CoPdSb4 in P2_1/c
functional: PBEsol+DMFT
electronic heat capacity coefficient γ: 9.072 mJ/(mol K²)

NbRh in P4/mmm
functional: PBEsol+DMFT
electronic heat capacity coefficient γ: 4.272 mJ/(mol K²)

Al3Nb4Sc2C3 in C2/c
functional: r²SCAN
energy above hull: 0.0 meV/atom
cohesive energy: 6.27 eV/atom
states at Fermi level: 0.53 per eV per atom
unenhanced Sommerfeld coefficient: 15.0 mJ/(mol K²)
density: 5.20 g/cm³

Ir4Fe in C2/m, -2% biaxial strain in the (001) plane
functional: PBEsol+DMFT
electronic heat capacity coefficient γ: 20.810 mJ/(mol K²)

ZnIn3Ga3Ge2 in P-62m
functional: r²SCAN
energy above hull: 133 meV/atom
cohesive energy: 2.64 eV/atom
states at Fermi level: 0.39 per eV per atom
unenhanced Sommerfeld coefficient: 8.19 mJ/(mol K²)
density: 6.80 g/cm³

Sn3PtPd2La3 in P-62m
functional: r²SCAN
energy above hull: 14 meV/atom
cohesive energy: 4.97 eV/atom
states at Fermi level: 0.23 per eV per atom
unenhanced Sommerfeld coefficient: 4.95 mJ/(mol K²)
density: 9.08 g/cm³
formation energy with spin-orbit coupling: -1.027 eV/atom

SnMo2S6 in P-3m1
functional: PBEsol+DMFT
electronic heat capacity coefficient γ: 6.336 mJ/(mol K²)

Sc3Al5O12 in Ia-3d, element: Sc
functional: a learned potential, harmonic, at constant volume, without any electrons' part, on a structure that the potential relaxed and DFT didn't
harmonic heat capacity at 298 K by a learned potential: 334 J/(mol K)

terbium oxyselenide (Tb2O2Se) in P-3m1
functional: r²SCAN+rVV10, harmonic
top of the phonon spectrum by r2SCAN: 561 cm⁻¹
vibrational entropy at 298 K by r2SCAN: 132.5 J/(mol K)
most imaginary phonon (negative, or 0 if there is none) by r2SCAN: 0 cm⁻¹
harmonic heat capacity per volume at 298 K by r2SCAN with dispersion forces: 2.060 MJ/(m³·K)

Cu2Ba3 in P-3m1
functional: r²SCAN
energy above hull: 113 meV/atom
cohesive energy: 2.70 eV/atom
states at Fermi level: 0.69 per eV per atom
unenhanced Sommerfeld coefficient: 8.15 mJ/(mol K²)
density: 4.93 g/cm³

Rh5RuB4 in C2/m
functional: r²SCAN
energy above hull: 47 meV/atom
cohesive energy: 6.15 eV/atom
states at Fermi level: 0.57 per eV per atom
unenhanced Sommerfeld coefficient: 13.5 mJ/(mol K²)
density: 9.86 g/cm³

BaVP2O8 in C2/m
functional: r²SCAN+U
vibrational entropy (50 K): 18 J/(mol K)
vibrational entropy (100 K): 59 J/(mol K)
vibrational entropy (200 K): 140 J/(mol K)
vibrational entropy (298 K): 211 J/(mol K)
vibrational entropy (600 K): 373 J/(mol K)
vibrational entropy (1000 K): 512 J/(mol K)

Be2MgTe3 in Cc
functional: r²SCAN+rVV10
vibrational entropy (50 K): 25.2 J/(mol K)
vibrational entropy (100 K): 66.6 J/(mol K)
vibrational entropy (200 K): 132.6 J/(mol K)
vibrational entropy (298 K): 181.8 J/(mol K)
vibrational entropy (600 K): 279.0 J/(mol K)
vibrational entropy (1000 K): 354.0 J/(mol K)

Sn3ZnHf5 in P6_3/mcm
functional: r²SCAN
energy above hull: 0.0 meV/atom
cohesive energy: 5.24 eV/atom
states at Fermi level: 0.63 per eV per atom
unenhanced Sommerfeld coefficient: 13.41 mJ/(mol K²)
density: 11.81 g/cm³
formation energy with spin-orbit coupling: -0.454 eV/atom

CsSO3F in P21/c
functional: r²SCAN
vibrational entropy (50 K): 40.2 J/(mol K)
vibrational entropy (100 K): 83.4 J/(mol K)
vibrational entropy (200 K): 138.6 J/(mol K)
vibrational entropy (298 K): 178.2 J/(mol K)
vibrational entropy (600 K): 261.6 J/(mol K)
vibrational entropy (1000 K): 331.8 J/(mol K)

Fe6C3N2 in R-3m, at 4 GPa
functional: PBEsol+DMFT
electronic heat capacity coefficient γ: 41.15 mJ/(mol K²)

Cs2KCu2Br7 in I4/mmm
functional: r²SCAN+rVV10
energy above hull: 34 meV/atom
cohesive energy: 2.99 eV/atom
states at Fermi level: 0.21 per eV per atom
unenhanced Sommerfeld coefficient: 6.0 mJ/(mol K²)
density: 4.54 g/cm³

Mo2Hf2C3 in C2/m
functional: r²SCAN
energy above hull: 43 meV/atom
cohesive energy: 7.32 eV/atom
states at Fermi level: 0.39 per eV per atom
unenhanced Sommerfeld coefficient: 6.44 mJ/(mol K²)
density: 10.91 g/cm³
formation energy with spin-orbit coupling: -0.634 eV/atom

quartz-type aluminum arsenate (AlAsO4)
functional: r²SCAN, harmonic
ratio of the lowest phonon gap's upper edge to its lower (1 if there is no gap) by r2SCAN: 1.09
zero-point energy by r2SCAN: 86.6 meV per atom
vibrational entropy at 298 K by r2SCAN: 105.0 J/(mol K)

MgNbCoIr in F-43m
functional: r²SCAN
energy above hull: 0.0 meV/atom
cohesive energy: 5.39 eV/atom
states at Fermi level: 0.41 per eV per atom
unenhanced Sommerfeld coefficient: 3.84 mJ/(mol K²)
density: 10.29 g/cm³
formation energy with spin-orbit coupling: -0.386 eV/atom

Bi2PdRhBa in P2_1/m
functional: r²SCAN+rVV10
energy above hull: 0.0 meV/atom
cohesive energy: 4.14 eV/atom
states at Fermi level: 0.61 per eV per atom
unenhanced Sommerfeld coefficient: 7.15 mJ/(mol K²)
density: 10.05 g/cm³
formation energy with spin-orbit coupling: -0.586 eV/atom

ZnAg3Y2 in Pmm2
functional: r²SCAN
energy above hull: 47 meV/atom
cohesive energy: 3.36 eV/atom
states at Fermi level: 0.66 per eV per atom
unenhanced Sommerfeld coefficient: 9.36 mJ/(mol K²)
density: 7.31 g/cm³

TaZrYN3 in P2_1/m
functional: r²SCAN
energy above hull: 49 meV/atom
cohesive energy: 7.08 eV/atom
states at Fermi level: 0.26 per eV per atom
unenhanced Sommerfeld coefficient: 3.60 mJ/(mol K²)
density: 9.02 g/cm³
formation energy with spin-orbit coupling: -1.718 eV/atom

Mn2NiO6 in P-31m
functional: r²SCAN
energy above hull: 111 meV/atom
cohesive energy: 4.66 eV/atom
states at Fermi level: 0.51 per eV per atom
unenhanced Sommerfeld coefficient: 10.89 mJ/(mol K²)
density: 5.31 g/cm³

Pd9La2Sr in R-3m
functional: r²SCAN
energy above hull: 32 meV/atom
cohesive energy: 4.57 eV/atom
states at Fermi level: 0.40 per eV per atom
unenhanced Sommerfeld coefficient: 11.3 mJ/(mol K²)
density: 9.50 g/cm³

zinc telluride (ZnTe) in P6_3mc
functional: r²SCAN+rVV10
isochoric heat capacity (50 K): 20.6 J/(mol K)
isochoric heat capacity (100 K): 36.8 J/(mol K)
isochoric heat capacity (200 K): 46.0 J/(mol K)
isochoric heat capacity (298 K): 48.0 J/(mol K)
isochoric heat capacity (600 K): 49.4 J/(mol K)
isochoric heat capacity (1000 K): 49.8 J/(mol K)
experimental value: ZnTe (cubic, F-43m): heat capacity 51 J/(mol K) (300 K)

PbVZr in I4/mmm, on the lattice of ZrVSb
functional: PBEsol+DMFT
electronic heat capacity coefficient γ: 7.227 mJ/(mol K²)

La3Sb2Se in Fddd
functional: r²SCAN+rVV10
energy above hull: 0.0 meV/atom
cohesive energy: 5.28 eV/atom
states at Fermi level: 0.34 per eV per atom
unenhanced Sommerfeld coefficient: 4.74 mJ/(mol K²)
density: 6.28 g/cm³
formation energy with spin-orbit coupling: -1.786 eV/atom

CuCa3Ba in Pm-3m
functional: r²SCAN
energy above hull: 41 meV/atom
cohesive energy: 2.45 eV/atom
states at Fermi level: 0.66 per eV per atom
unenhanced Sommerfeld coefficient: 7.80 mJ/(mol K²)
density: 2.67 g/cm³

Co2Ni3Cu in P4/mmm
functional: PBEsol+DMFT
electronic heat capacity coefficient γ: 102.18 mJ/(mol K²)

Ni3GeS4 in Fmm2
functional: PBEsol+DMFT
electronic heat capacity coefficient γ: 23.032 mJ/(mol K²)

Sn2Ru in I4/mcm
functional: PBEsol+DMFT
electronic heat capacity coefficient γ: 5.307 mJ/(mol K²)